| Crystal | Space group | Method | Result |
|---|---|---|---|
| hexagonal Sc3Ir2Sn3 | P-62m | r²SCAN | cell volume V (Z = 1) 158.3 Å³; volume per atom 19.79 Å³ |
| triclinic MgP4O8 | P-1 | MACE-MPA-0 (machine-learned potential) | conventional cell volume 190.6 Å³; number of formula units Z 1; volume per atom 14.66 Å³ |
| tetragonal Zr3Se | P42/n | r²SCAN | unit cell volume (32 atoms) 659.5 Å³; volume per atom 20.61 Å³ |
| cubic NiPdSi | F-43m | PET-OMat-S (machine-learned potential) | unit cell volume 169.3 Å³; number of atoms in the cell 12; volume per atom 14.11 Å³ |
| monoclinic ordered Hf0.5Zr0.5Se0.25STe0.75 | Pm | rVV10 | cell volume 320.4 Å³; number of atoms in the cell 12; volume per atom 26.70 Å³ |
| monoclinic GeSiO4 | C2/m | PBEsol | unit cell volume 414.7 Å³; number of formula units Z 8 |
| monoclinic HfTiVN3 | C2 | PBE | unit cell volume 122.3 Å³; number of formula units Z 2; volume per atom 10.19 Å³ |
| trigonal TaW3Se5Te3 | P3m1 | rVV10 | unit cell volume (Z = 1) 284.1 Å³; volume per atom 23.68 Å³ |
| orthorhombic As2S3 | Pnma | PET-MAD-S 1.6+D3(BJ) (machine-learned potential) | volume of the unit cell (20 atoms) 445.6 Å³ |
| orthorhombic Sr2Pb2SiGe | Pmn21 | r²SCAN | unit-cell volume 350.7 Å³; number of formula units Z 2 |
| rhombohedral TlCoS2 | R-3m | r²SCAN+rVV10 | conventional cell volume (hexagonal axes) 220.2 Å³; number of atoms in the cell 12; volume per atom 18.35 Å³ |
| orthorhombic SnC | Pnnm | PBEsol | volume of the conventional unit cell 129.0 Å³; number of formula units Z 4 |
| trigonal BiSc2Ga3N6 | P3m1 | PBEsol | cell volume V 133.4 Å³; number of formula units Z 1; volume per atom 11.11 Å³ |
| orthorhombic K2BiNbO6 | Pmm2 | MACE-MPA-0 (machine-learned potential) | cell volume V 147.2 Å³; number of atoms in the cell 10 |
| trigonal Eu3Be4Si2As2 | P-3m1 | r²SCAN+rVV10 | unit-cell volume (11 atoms) 207.5 Å³ |
| monoclinic MnAl3Ge | P21 | r²SCAN | unit cell volume (20 atoms) 300.4 Å³ |
| trigonal SiBi4Te7 | P-3m1 | BEEF-vdW | unit cell volume 423.8 Å³; number of formula units Z 1 |
| In4B2As5P | P1 | PET-OMAD-S (machine-learned potential) | conventional cell volume (12 atoms) 264.4 Å³ |
| cubic BaSrZnAg | F-43m | PET-OMat-S (machine-learned potential) | volume of the unit cell 520.8 Å³; number of atoms in the cell 16; volume per atom 32.55 Å³ |
| hexagonal CoCu | P-6m2 | PBEsol | unit cell volume 21.85 Å³; number of atoms in the cell 2; volume per atom 10.92 Å³ |
| monoclinic K2HgPdF6 | P21/c | r²SCAN | unit-cell volume 324.6 Å³; number of formula units Z 2 |
| Fe5Si | P-3m1 | MACE-MPA-0 (machine-learned potential) | unit cell volume 68.68 Å³; number of atoms in the cell 6 |
| tetragonal TiTa2Co9 | P4/mmm | PET-OMat-S (machine-learned potential) | volume of the unit cell (Z = 1) 141.9 Å³; volume per atom 11.82 Å³ |
| monoclinic CaYAl2Si2 | C2/m | HSE06 | unit cell volume (Z = 2) 253.7 Å³; volume per atom 21.14 Å³ |